{"compound": "tetragonal ThBiSb", "space_group": "P4/nmm, #129", "method": "r2SCAN+rVV10", "unit cell volume (Z = 2) [Å³]": 184.3, "volume per atom [Å³]": 30.71}
{"compound": "Hf4GaPb2N2", "space_group": "P-6m2", "method": "r²SCAN", "conventional cell volume (9 atoms) [Å³]": 171.5}
{"compound": "orthorhombic Pd₅AuSn₄", "space_group": "Immm, #71", "method": "MACE-MPA-0 (machine-learned potential)", "unit cell volume (20 atoms) [Å³]": 394.8}
{"compound": "trigonal KFeW₂O₈", "space_group": "P3̄m1, #164", "method": "PBE+U", "unit cell volume (12 atoms) [Å³]": 213.6}
{"compound": "K2MgCl2F2", "space_group": "I4/mmm", "method": "r²SCAN", "cell volume [Å³]": 271.9, "number of formula units Z": 2}
{"compound": "ZrSi2O6", "space_group": "C222", "method": "GGA-PBEsol", "unit cell volume [Å³]": 310.4, "number of atoms in the cell": 18}
{"compound": "orthorhombic NiPdIn₂", "space_group": "Pmm2, #25", "method": "SevenNet-0 (machine-learned potential)", "unit cell volume (12 atoms) [Å³]": 201.3}
{"compound": "Na2AgAuTe2", "space_group": "P-6m2", "method": "GGA-PBEsol", "volume of the unit cell (Z = 1) [Å³]": 155.3}
{"compound": "Ga3AlP2Sb2", "space_group": "P3m1", "method": "GGA-PBEsol", "cell volume [Å³]": 194.4, "number of formula units Z": 1}
{"compound": "zinc oxide", "method": "BLYP", "unit cell volume (Z = 2) [Å³]": 51.17}
{"compound": "tetragonal lithium orthoniobate", "space_group": "I4̄2m, #121", "method": "PET-OMat-S (machine-learned potential)", "unit cell volume [Å³]": 189.3, "number of atoms in the cell": 16}
{"compound": "Y2Sc2Sn2N", "space_group": "I4/mmm", "method": "GGA-PBEsol", "unit-cell volume [Å³]": 301.8, "number of formula units Z": 2}
{"compound": "Ac2O3", "space_group": "I-42d", "method": "r²SCAN", "cell volume V [Å³]": 416.6, "number of formula units Z": 4}
{"compound": "orthorhombic V₃PdCu", "space_group": "Fmm2, #42", "method": "r2SCAN+SOC", "cell volume [Å³]": 263.6, "number of formula units Z": 4}
{"compound": "matlockite-type BaFI", "space_group": "P4/nmm, #129", "method": "PBEsol+D3", "unit-cell volume (6 atoms) [Å³]": 164.9}
{"compound": "cubic Sc₁₆Ge₇SbSe₃₂", "space_group": "P4̄3m, #215", "method": "HSEsol", "conventional cell volume (Z = 1) [Å³]": 1410}
{"compound": "cubic MgZnC", "space_group": "F4̄3m, #216", "method": "GGA-PBEsol", "unit cell volume [Å³]": 143.6, "number of atoms in the cell": 12, "volume per atom [Å³]": 11.97}
{"compound": "trigonal CdZn₅S₆", "space_group": "P3m1, #156", "method": "revPBE", "volume of the unit cell [Å³]": 260.6, "number of formula units Z": 1}
{"compound": "tetragonal CaMn₂N₂", "space_group": "I4/mmm, #139", "method": "r2SCAN+rVV10", "cell volume V (10 atoms) [Å³]": 123.6, "volume per atom [Å³]": 12.36}
{"compound": "trigonal Ba₂HfZrTe₆", "space_group": "P3̄m1, #164", "method": "GGA-PBE", "unit cell volume [Å³]": 350.4, "number of formula units Z": 1, "volume per atom [Å³]": 35.04}
{"compound": "BaCu2Al3", "space_group": "Cmcm", "method": "r²SCAN", "cell volume V (Z = 4) [Å³]": 457.4}
{"compound": "rhombohedral silver orthoperiodate", "space_group": "R3̄c, #167", "method": "B3LYP", "cell volume (hexagonal axes, 72 atoms) [Å³]": 1052}
{"compound": "orthorhombic SrPd₅Au₇", "space_group": "Imm2, #44", "method": "r²SCAN", "unit-cell volume (Z = 2) [Å³]": 471.1}
{"compound": "SmCo9Si4", "space_group": "I4/mcm", "method": "r²SCAN", "unit cell volume (56 atoms) [Å³]": 680.4}
{"compound": "YIn2AlN4", "space_group": "Cm", "method": "GGA-PBEsol", "unit cell volume [Å³]": 191.1, "number of formula units Z": 2}
{"compound": "tetragonal CsBeP", "space_group": "P4/nmm, #129", "method": "GGA-PBEsol", "cell volume (6 atoms) [Å³]": 144.1}
{"compound": "LiLuAs", "space_group": "P4/nmm", "method": "GGA-PBE", "volume of the unit cell [Å³]": 113.0, "number of formula units Z": 2, "volume per atom [Å³]": 18.84}
{"compound": "monoclinic CsAu₂F₇", "space_group": "C2/c, #15", "method": "r²SCAN", "unit cell volume [Å³]": 755.2, "number of atoms in the cell": 40, "volume per atom [Å³]": 18.88}
{"compound": "rhombohedral NaScPBr", "space_group": "R3m, #160", "method": "GGA-PBE", "cell volume V (hexagonal axes, 12 atoms) [Å³]": 286.1}
{"compound": "orthorhombic V₂ZrCrN₄", "space_group": "Pmmm, #47", "method": "HISS", "volume of the unit cell [Å³]": 79.61, "number of formula units Z": 1}
{"compound": "tetragonal GaAl₆Sb₇", "space_group": "I4̄m2, #119", "method": "PET-OMat-S+D3(BJ) (machine-learned potential)", "cell volume (Z = 2) [Å³]": 814.5, "volume per atom [Å³]": 29.09}
{"compound": "PbSrRu2O6", "space_group": "Amm2", "method": "revPBE", "unit-cell volume (Z = 2) [Å³]": 255.7, "volume per atom [Å³]": 12.79}